Simulation summary

r2SCAN+rVV10 gives orthorhombic K2CuNbSe4 (Fddd) a S_vib(50 K) of 58.4 J/(mol K), a S_vib(100 K) of 140.8 J/(mol K), a S_vib(200 K) of 255.2 J/(mol K), a S_vib(298 K) of 329.6 J/(mol K), a S_vib(600 K) of 465.6 J/(mol K) and a S_vib(1000 K) of 566.4 J/(mol K).